DFT results

r2SCAN+D3(BJ)-ATM gives a (101)-oriented tetragonal La2Pd2Ge surface (space group P4/mbm, #127) (thickness t = 10.6 Å) a calculated E_g of 0.00 eV.